[r2SCAN with HSE06 band edges] Zn2Sn2AsP3 in C2, No. 5, oxygen atom occupying a phosphorus lattice site, Wyck. 2b, frac. coords. 0 0.78 0.5 (remark: further charges may be stable): (+/−) charge transition level above the VBM = 0.72 eV, (+/−) charge transition level below the CBM = 0.68 eV
[r2SCAN+rVV10] Na2Ag2CaCl6 in C2/m, No. 12: valence-band separation E_v1 − E_v2 = 0.00 eV
[DFT-r2SCAN] Mg2RhIr2Zn5 in P4/mbm, 193Ir Mössbauer spectrum: isomer shift (IS) at the Ir site relative to Ir metal = -0.17 mm/s
[DD-RSH-CAM] B2S2O9 in C2, No. 5, at 1.5 gigapascals: calculated bandgap energy = 12.33 eV
[DFT-HSE06] In2Te in C2/m, (100) surface, 12.9 Å film: calculated bandgap energy = 0.00 eV
[r2SCAN on a learned potential's paths] aragonite-type barium carbonate, barium diffusing interstitially, ion charge: 2, path: the easiest that leads in all three directions: 3D migration barrier = 1.04 eV
[r2SCAN + SOC] CaAuP in P6_3/mmc, No. 194, electron carriers (remark: The undoped crystal's own electrons and holes change the coefficient by 10 μV/K or more up to 10²⁰ per cm³ at 300 K, up to 10²¹ at 600 K and up to 10²¹ at 900 K, and the second set's often at heavier doping and lower temperature too. Those values hang on the overlap, and on giving electrons and holes the same relaxation time. r2SCAN can close a real gap): peak thermoelectric power factor per relaxation time at 300 K = 24 ×10¹⁰ W/(m K² s), peak thermoelectric power factor per relaxation time at 600 K = 56 ×10¹⁰ W/(m K² s), peak thermoelectric power factor per relaxation time at 900 K = 75 ×10¹⁰ W/(m K² s)
[DFT-r2SCAN] Y3CrGa3Ge2 in P-62m, No. 189: per-atom electron population of the occupied Ga(4p) states = 2.2, occupied Ga 4p band center relative to the Fermi level = -3.22 eV, per-atom electron population of the occupied Ge(4s) states = 1.3, occupied Ge 4s band center relative to the Fermi level = -8.94 eV, per-atom electron population of the occupied Ge(4p) states = 3.0, occupied Ge 4p band center relative to the Fermi level = -2.91 eV